Calculated properties

Rb3TmY2O6 (space group #12) | r2SCAN meta-GGA | mean Bader atomic volume of rubidium: 22.7 Å3 | mean Bader atomic volume of thulium: 12.7 Å3 | mean Bader atomic volume of yttrium: 12.8 Å3 | mean Bader atomic volume of oxygen: 15.9 Å3
K3BrF2 (space group #71) | r2SCAN+rVV10 | mean Bader atomic volume of potassium: 20.6 Å3 | mean Bader atomic volume of bromine: 46.1 Å3 | mean Bader atomic volume of fluorine: 19.1 Å3
Fe5Ir4 (space group #139) | r2SCAN meta-GGA | mean Bader atomic volume of iron: 10.4 Å3 | mean Bader atomic volume of iridium: 16.7 Å3
AgBi4F13 (space group #82) | r2SCAN meta-GGA | mean Bader atomic volume of silver: 19.9 Å3 | mean Bader atomic volume of bismuth: 16.1 Å3 | mean Bader atomic volume of fluorine: 12.7 Å3
Pd6Cu5Al (space group #65) | r2SCAN meta-GGA | mean Bader atomic volume of palladium: 16.5 Å3 | mean Bader atomic volume of copper: 11.0 Å3 | mean Bader atomic volume of aluminum: 5.8 Å3
Hf3Ga2Al2 (space group #71) | r2SCAN meta-GGA | mean Bader atomic volume of hafnium: 16.9 Å3 | mean Bader atomic volume of gallium: 21.3 Å3 | mean Bader atomic volume of aluminum: 16.0 Å3
BaPdAs2 (space group #63) | r2SCAN meta-GGA | mean Bader atomic volume of barium: 25.8 Å3 | mean Bader atomic volume of palladium: 19.8 Å3 | mean Bader atomic volume of arsenic: 24.5 Å3
LiIO4 (space group P21/c) | r2SCAN meta-GGA | mean Bader atomic volume of lithium: 3.2 Å3 | mean Bader atomic volume of iodine: 12.2 Å3 | mean Bader atomic volume of oxygen: 17.6 Å3